First-principles data

We ran HSE on La5GaSe8 (space group I-4, no. 82) and found that its calculated least direct gap is 2.14 eV and its calculated band gap with spin-orbit coupling is 1.67 eV.
When GaAs/MgS on GaAs(110) is calculated with HSE06 with spin–orbit coupling, the hole barrier from the first layer into the second is 2.69 eV, the calculated first layer's gap is 1.30 eV and the calculated second layer's gap is 4.53 eV.
When Nb4ZnGaC2 (space group P-6m2, no. 187) is calculated with r²SCAN, the reflectance (450 nm) is 53 %, the reflectance (550 nm) is 45 %, the reflectance (633 nm) is 46 % and the reflectance (650 nm) is 47 %.
We ran r²SCAN on KSb(PO4)2 (space group R-3) and found that its energy above hull is 0.0 meV/atom, its cohesive energy is 4.92 eV/atom, its density is 3.47 g/cm³ and its formation energy with spin-orbit coupling is -2.170 eV/atom.
When NbCo6Mo (space group P4/mmm, no. 123) is calculated with SevenNet-l3i5 (machine-learned potential), the elastic constant C44 is 92.74 GPa and the Poisson's ratio (Hill average) is 0.371.
When a N atom occupying an O lattice site (NO) in barium zincate (space group P3121, no. 152) is calculated with r2SCAN with HSE06 band edges, the zero phonon line (hole capture at charge -1) is 2.21 eV, the relaxation energy (hole capture at charge -1) is 0.72 eV, the mean phonon energy (hole capture at charge -1) is 44 meV, the lower bound on the Huang Rhys factor (hole capture at charge -1) is 16.2, the classical barrier to nonradiative capture (hole capture at charge -1) is 0.78 eV and the emission peak if radiative (hole capture at charge -1) is 1.49 eV.
We ran r2SCAN with spin–orbit coupling on mobile electrons in C10H14B2CdCl4N2O4 (space group P-1, no. 2) (remark: The electrons are so heavy that they may hop rather than move in bands, which the calculation assumes) and found that its highest power factor over relaxation time (300 K) is 3.2 ×10¹⁰ W/(m K² s), its highest power factor over relaxation time (600 K) is 3.6 ×10¹⁰ W/(m K² s) and its highest power factor over relaxation time (900 K) is 3.0 ×10¹⁰ W/(m K² s).
When Mn5Pt (space group Cmmm, no. 65) is calculated with PET-OMat-S (machine-learned potential), the shear modulus (Hill average) is 77.31 GPa, the Young's modulus (Hill average) is 180.7 GPa, the Poisson's ratio (Hill average) is 0.169, the longitudinal speed of sound in a polycrystal is 4.379 km/s, the transverse speed of sound in a polycrystal is 2.764 km/s and the elastic Debye temperature is 386.6 K.
When Na3Ag5Br8 (space group R-3m, no. 166) is calculated with r2SCAN+rVV10, the mean Bader basin volume (Na) is 9.3 Å³, the mean Bader basin volume (Ag) is 20.0 Å³ and the mean Bader basin volume (Br) is 32.6 Å³.
We ran r²SCAN on ordered NaIn0.5Al0.5Te2 (space group I-4, no. 82) and found that its bulk modulus is 23 GPa.
We ran HSEsol on LiBaInP2 (space group Pmc21) and found that its net magnetic moment is 0.00 μB per atom.
We ran r²SCAN on a Ta–vacancy defect pair (TaW–VSe) in 2H-tungsten diselenide (space group P63/mmc, no. 194) and found that its lowest energy found relative to the nearest pair (charge -1, 4.14 Å apart) is 0.02 eV, its lowest energy found relative to the nearest pair (charge -1, 4.81 Å apart) is 0.08 eV and its lowest energy found relative to the nearest pair (charge -1, 5.28 Å apart) is 0.05 eV.
We ran r²SCAN on LaRuB4 (space group Pbam) and found that its colour CIELAB (L*) is 72, its colour CIELAB (a*) is -1, its colour CIELAB (b*) is 1 and its colour CIELAB (C*) is 1.
When Al4CON2 (space group I-42m) (temperature: 300) is calculated with HSE, the lattice thermal conductivity along c at 300 K by the Boltzmann equation in HSE06 is 87.16 W/(m K).
We ran r2SCAN with spin–orbit coupling on Cr3NiSb4 (space group P-3m1) and found that its magnetic hardness parameter is 2.18, its bound on the energy product is 20 kJ/m³ and its spin magnetisation is 0.32 T.
When Ba2Mn3Sb2O2 (space group I4/mmm, no. 139) is calculated with r²SCAN, the field gradient Vzz (Ba) is -0.16 ×10²¹ V/m², the field gradient's asymmetry (Ba) is 0.25, the quadrupole coupling size (Ba) is 0.926 MHz, the highest NQR line (Ba) is 0.468 MHz, the field gradient Vzz (Sb) is 2.10 ×10²¹ V/m² and the field gradient's asymmetry (Sb) is 0.21.
We ran r2SCAN+U on a randomly mixed alloy of Ni0.875Zn0.125O (space group Fm-3m, no. 225) and found that its mean nearest neighbour distances (Ni–O) is 2.09 Å and its mean nearest neighbour distances (Zn–O) is 2.11 Å.
When Cs2PaIBr5 (space group I4mm) is calculated with r2SCAN+rVV10, the nearest neighbours (Pa–Br) is 2.79 Å, the nearest neighbours (Pa–I) is 3.03 Å and the nearest neighbours (Cs–Br) is 3.94 Å.
When AgFe(CO3)2 (space group R-3) is calculated with HSE, the calculated least direct gap is 2.69 eV.
When ScMg3In4 (space group I4/mmm, no. 139) is calculated with r²SCAN, the resistivity times mean free path along worst axis is 15.8 ×10⁻¹⁶ Ω m².
We ran r²SCAN on Li2Ti5Se8 (space group C2/m, no. 12) and found that its calculated band gap is 0.00 eV.
When C14H14BrF3O2 (space group P-1) is calculated with r2SCAN+rVV10, the mean Bader basin volume (C) is 9.0 Å³, the mean Bader basin volume (H) is 6.2 Å³, the mean Bader basin volume (O) is 14.3 Å³, the mean Bader basin volume (Br) is 37.2 Å³ and the mean Bader basin volume (F) is 14.7 Å³.
When C32H34N4O10 (space group P-1) is calculated with r2SCAN+rVV10, the energy above hull is 179 meV/atom, the cohesive energy is 4.98 eV/atom and the density is 1.47 g/cm³.
We ran r2SCAN+rVV10 shifted to the HSE06 gap on ordered K0.5Na1.5AgSb (space group Pm, no. 6) and found that its refractive index at 589 nm (along b) is 3.53, its refractive index at 589 nm (at 38° from c) is 3.24 and its refractive index at 589 nm (at 49° from a) is 5.02.
When thorium nitride fluoride (space group R-3m, no. 166) is calculated with r²SCAN, the bulk modulus is 147 GPa.
We ran r2SCAN+U+rVV10 on CoAsO4 (space group C2/m, no. 12) and found that its electron mass within layers is 0.92 m_e, its electron density of states mass is 1.6 m_e, its effective density of conduction states at 300 K is 5.1e+19 per cm³, its distance to the next conduction band is 0.88 eV, its hole mass is 3.2 m_e and its hole mass within layers is 2.6 m_e.
When Ti2InC (space group P63/mmc) is calculated with r²SCAN, the states at the Fermi level per eV per atom of its element (Ti 3d) is 0.47, the states at the Fermi level per eV per atom of its element (In 5s) is 0.030, the states at the Fermi level per eV per atom of its element (In 5p) is 0.094 and the states at the Fermi level per eV per atom of its element (C 2p) is 0.019.
We ran r2SCAN with HSE06 band edges on a N atom occupying an O lattice site (NO) in BaGa2Ge2O8 (space group P21/c, no. 14) (crystallographic site 4e, x/a = 0.01, y/b = 0.08, z/c = 0.3) and found that its emission width at 300 K (hole capture at charge -1) is 0.67 eV.
When NaReF8 (space group P4/nmm, no. 129) is calculated with r²SCAN, the electrons per atom (filled shells, Re 5d) is 3.4, the band centre from the valence band top (filled shells, Re 5d) is -5.52 eV, the electrons per atom (filled shells, F 2p) is 5.4 and the band centre from the valence band top (filled shells, F 2p) is -2.30 eV.
When the (11-20) surface of MgY2GeO6 (space group R-3, no. 148) (film thickness 5.4 Å) is calculated with GGA-PBEsol, the surface ionization energy is 6.27 eV.
When rock-salt titanium monocarbide is calculated with r²SCAN, the mean on site force constant (Ti) is 290 N/m and the mean on site force constant (C) is 252 N/m.
We ran r2SCAN+rVV10 on KFePuSe3 (space group P21/m, no. 11) and found that its energy above hull is 42 meV/atom, its cohesive energy is 4.26 eV/atom, its density is 5.61 g/cm³ and its formation energy with spin-orbit coupling is -1.308 eV/atom.